DFT results

Formula  Symmetry  Theory  Remark  Result
MnMgCaO4  Pmc2_1, No. 26  r2SCAN+U  -  volume of the unit cell (Z = 4) 285.6 Å³
WIr3  Pm-3m  TM  -  cell volume V 57.64 Å³; number of formula units Z 1
ZnKP  P-6m2, No. 187  r2SCAN+rVV10  -  cell volume (Z = 1) 71.52 Å³
Pb5SnSe6  C2/m  MACE-MPA-0 (machine-learned potential)  -  unit-cell volume 715.1 Å³; number of atoms in the cell 24
MoW2NbSe8  P-6m2, No. 187  GFN1-xTB (tight binding)  doubtful: it relaxed to a cell whose proportions differ from the given one's by over 8%  volume of the conventional unit cell (Z = 1) 225.3 Å³
KCdCl2Br  P4/mmm  BLYP  -  cell volume V 163.5 Å³; number of formula units Z 1
LuLiCs2Cl6  R-3m, No. 166  MACE-MPA-0 (machine-learned potential)  -  cell volume (hexagonal axes, 60 atoms) 1816 Å³
stannite copper cadmium germanium selenide  -  DFT-HSE06  -  unit cell volume 374.2 Å³; number of formula units Z 2